Simulation summary

crystal & symmetry & theory & result \\
\hline
In$_5$AlAs$_2$Sb$_4$ & No. 156 & SG4 & unit-cell volume 376.5 Å³; number of atoms in the cell 12 \\
NbCo$_2$Pt & No. 123 & WC & unit cell volume (Z = 1) 51.90 Å³ \\